DFT results

AgSe6Br2 (P-1, #2) by r2SCAN+rVV10 → energy above hull 15 meV/atom, cohesive energy 2.59 eV/atom, states at Fermi level 0.14 per eV per atom, unenhanced Sommerfeld coefficient 2.97 mJ/(mol K²), density 5.13 g/cm³